First-principles data

With DFT (r2SCAN), we obtain for MoThB4 (Cmmm) a Fermi-level DOS including spin-orbit effects of 0.32 per eV per atom.

With HSE06+D3, we obtain for CTe2 (Pbcn) a density of 3.825 g/cc, a nearest-neighbor distance averaged over all atoms of 1.896 Å, a lattice parameter a of 6.621 Å, a cell length b of 8.590 Å, a c of 8.157 Å and a mean distance between the Te site and its first-shell neighbors of 1.896 Å.

Calculations on Heusler Pd2MnGe (Fm-3m) with DFT (r2SCAN) yield a CIELAB lightness of 70, an a* coordinate in CIELAB color space of 10, a colour coordinate b* of 7 and a colour coordinate C* (CIELAB) of 13.

With hybrid DFT (HSE06), we obtain for Rb5PSe4Cl2 (Amm2) a calculated minimum direct band gap of 2.86 eV and a bandgap calculated with spin–orbit coupling (SOC) of 2.84 eV.

Calculations on In7Cs2Sb (P-4m2) with r2SCAN+rVV10 yield a heat of formation of -0.26 eV per atom.

With DFT (r2SCAN), we obtain for HfCdCsF7 (Cmcm) an electron effective mass along the a axis of 0.58 m₀, a conduction-band effective mass along c of 0.59 m₀ and an electron effective mass along b of 0.61 m₀.

With r2SCAN+rVV10, we obtain for C32H28Br2N8O2 (P-1) a mean Bader atomic volume of carbon of 10.1 Å³, a mean Bader atomic volume of hydrogen of 6.2 Å³, a mean Bader atomic volume of oxygen of 15.8 Å³, a mean Bader atomic volume of nitrogen of 15.8 Å³ and a mean Bader atomic volume of bromine of 35.9 Å³.

Calculations on AgInUTe3 (Cmcm) with r2SCAN+rVV10 yield a shortest Ag–Te bond length of 2.77 Å, a shortest U–Te bond length of 3.08 Å and a shortest In–Te bond length of 3.41 Å.

Calculations on Cr5InS8 (P1) with DFT (r2SCAN) yield a compression modulus of 60 GPa.

Calculations on gallium orthoniobate (GaNbO4) (I4_1md) with DFT (r2SCAN) yield an energy above the convex hull of 52 meV per atom, a cohesive energy per atom of 5.95 eV per atom and a density of 5.77 g/cc.

With r2SCAN+U, we obtain for pseudobrookite-type cobalt dititanate a linear pressure coefficient of Eg of -8.4 meV/GPa, a calculated bandgap volume deformation potential αV of 1.57 eV, a calculated aV (lowest direct gap) of 1.28 eV, a volume scaling exponent of the magnetic moment of 0.04 and a hydrostatic bulk modulus of 187 GPa.

Calculations on Si on N's site in Ba4TiN4 (P-1) (site 2i at 0.08 0.64 0.14) with r2SCAN with HSE06 band edges yield a no-phonon line energy for hole trapping by the defect in charge state -1 of 0.84 eV, a Franck-Condon shift dFC for capture of a hole by a center of charge -1 of 0.30 eV, a mean energy of the phonons coupled to hole capture by a centre of charge -1 of 36 meV, a HR factor S, lower limit (h⁺ capture, charge state -1) of 8.3, a crossing-point barrier for nonradiative multiphonon hole capture by the center in charge state -1 of 0.24 eV and a peak emission energy Eem for hole capture at charge -1 (if radiative) of 0.54 eV.

With DFT (r2SCAN), we obtain for Sn2Rh3Sr (P6/mmm) a mean atomic volume of 20.4 Å³/atom.

Calculations on Zn6Cu6Sc (Immm) with DFT (r2SCAN) yield an elastic shear modulus of 43.7 GPa, a Young modulus of 117 GPa, a Poisson's ratio of 0.34, a density of 7.75 g/cc, a hydrostatic bulk modulus of 121 GPa and an elastic anisotropy index Aᵁ of 0.76.

Calculations on Pnma SrSnO3(001) on P4_2/mnm SnO2(100) with r2SCAN+rVV10 with HSE06 band edges yield a valence-band edge of the film above that of the substrate of -0.335 eV and a conduction-band edge of the film above that of the substrate of 0.386 eV.

Calculations on Rb3NiH5 (P4/mbm) with DFT (r2SCAN) yield a mean Bader atomic volume of rubidium of 29.0 Å³, a mean Bader atomic volume of nickel of 20.7 Å³ and a mean Bader atomic volume of hydrogen of 12.7 Å³.